Computed values

CaCuSb [F-43m] | r2SCAN-L | formation energy: -0.7 eV per atom
La2CuScSe5 [Cmc21] | r2SCAN meta-GGA | formation energy: -1.9 eV per atom
Ga₅NiSc [P4/mmm] | r2SCAN meta-GGA | formation energy: -0.5 eV per atom
Ag₂HfO₄Rb₂ [C222] | r2SCAN meta-GGA | formation energy: -1.6 eV per atom
P₂S₂Te [I4/mmm] | r2SCAN-L | formation energy: 0.5 eV per atom
Zn3(AsO4)2 [P21/c] | r2SCAN meta-GGA | formation energy: -1.5 eV per atom
SnGe4Se5 [Immm] | OFR2 (remark: doubtful: it includes the strain energy of another functional's geometry) | formation energy: -0.2 eV per atom
BaF₆MgV [P2/m] | r2SCAN+U | formation energy: -3.6 eV per atom